Calculated properties

- BeGeAs2 (R3m): GGA-PBE cell volume V (hexagonal axes) 245.0 Å³, number of atoms in the cell 12
- ZrTaO3(BO3) (R3): r2SCAN+rVV10 cell volume V (hexagonal axes, 27 atoms) 302.9 Å³, volume per atom 11.22 Å³
- alpha-anhydrous magnesium sulfate: GGA-PBE cell volume V 278.4 Å³, number of atoms in the cell 24
- Nb4Pd9Pt3 intermetallic (Cm): GGA-PBEsol cell volume V 481.6 Å³, number of atoms in the cell 32, volume per atom 15.05 Å³
- TaSiC2 (P63mc): PET-OMat-S (machine-learned potential) cell volume V (8 atoms) 99.54 Å³
- WMoO4 (Cmmm): r2SCAN+U cell volume V 141.4 Å³, number of formula units Z 2
- potassium nickel oxide K2NiO3 (Cmcm): r2SCAN+rVV10 cell volume V (Z = 4) 412.6 Å³
- Ni4Pd intermetallic (Immm): GGA-PBE cell volume V (Z = 2) 118.8 Å³
- yttrium gallium tin germanide Y3Ga2SnGe (Cm): BEEF-vdW cell volume V 331.8 Å³, number of atoms in the cell 14
- barium hafnium rhodium phosphide BaHfRhP2 (F222): HSE12 cell volume V 438.2 Å³, number of atoms in the cell 20, volume per atom 21.91 Å³
- Pt2CoNiCu2Al4 (Cm): PET-OMat-S (machine-learned potential) cell volume V (Z = 2) 293.1 Å³, volume per atom 14.65 Å³
- sodium potassium iodide NaK2I3 (I4/mmm): PET-MAD-S 1.6 (machine-learned potential) cell volume V 487.3 Å³, number of atoms in the cell 12
- palladium silver antimonide Pd2AgSb (Fm-3m): r2SCAN+SOC cell volume V 273.8 Å³, number of atoms in the cell 16
- V3AsN (Cmcm): r²SCAN cell volume V 242.6 Å³, number of atoms in the cell 20
- hafnium monosulfide (I41md): CHGNet 0.3.0 (machine-learned potential) cell volume V 138.5 Å³, number of atoms in the cell 8, volume per atom 17.31 Å³
- scandium iron aluminum oxide ScFeAl2O6 (P-3m1): PET-OMat-S (machine-learned potential) (remark: not the ground state) cell volume V (10 atoms) 103.4 Å³
- lithium calcium aluminium fluoride (P-31c): r2SCAN+rVV10 cell volume V (Z = 2) 205.2 Å³
- CuCl (I41/amd): GGA-PBE cell volume V (16 atoms) 374.1 Å³, volume per atom 23.38 Å³
- ZnIr2Ga (Fm-3m): rev-vdW-DF2 cell volume V 222.7 Å³, number of atoms in the cell 16, volume per atom 13.92 Å³
- Ag2PSe4 (I-42m): SevenNet-l3i5 (machine-learned potential) (remark: doubtful: it relaxed to a cell whose proportions differ from the given one's by over 8%) cell volume V 404.7 Å³, number of formula units Z 2, volume per atom 28.91 Å³
- TiPtCu2 intermetallic (Cmcm): EAM (force field) cell volume V (16 atoms) 217.0 Å³
- ruthenium gallium fluoride RuGaF6 (R-3): GGA-PBEsol cell volume V (hexagonal axes) 287.5 Å³, number of atoms in the cell 24, volume per atom 11.98 Å³
- magnesium tin zinc oxide Mg2SnZnO4 (Cmmm): GGA-PBEsol cell volume V 181.7 Å³, number of formula units Z 2
- BeCdSn2As4 (I-4): HSE cell volume V (16 atoms) 401.0 Å³, volume per atom 25.07 Å³